DFT results

Calculations on monoclinic MgBeAlF₇ (space group P2₁/c) with HSE06 yield a total magnetic moment of 0.00 μB per formula unit.
Calculations on orthorhombic Fe₄S₅ (space group Cmcm) with HSE06 (remark: doubtful: the result may owe much to the strain of another method's geometry; another spin order may be lower) yield a net magnetic moment of 7.67 μB per formula unit.